MnCoPt6 (space group P4mm) by PBE => net magnetic moment 0.00 μB/formula unit